Calculated properties

monoclinic tetraphosphorus octoxide (P4O8) [C2/c, monoclinic]
functional: HSE06+D3
calculated band gap: 5.7 eV